{"formula": "Y₂BrF₅", "sg": "P2₁/c, #14", "xc": "r2SCAN+rVV10", "self-trapped hole (STH) binding energy [eV]": 0.91, "STH level depth [eV]": 2.49}
{"formula": "NaCaVO₄", "sg": "Cmcm, #63", "xc": "r2SCAN", "self-trapped hole (STH) binding energy [eV]": 0.71, "STH level depth [eV]": 1.81}
{"formula": "LaY₂O₃Br₃", "sg": "C2/m, #12", "xc": "r2SCAN+rVV10", "self-trapped hole (STH) binding energy [eV]": 0.40, "STH level depth [eV]": 1.50}
{"formula": "BaSn₃O₄", "sg": "P6̄2c, #190", "xc": "r2SCAN", "remark": "no self-trapped carrier was found", "self-trapped hole (STH) binding energy [eV]": 0.00}
{"formula": "ScBO3", "sg": "C2/c", "xc": "r2SCAN", "self-trapped hole (STH) binding energy [eV]": 0.84, "STH level depth [eV]": 2.63}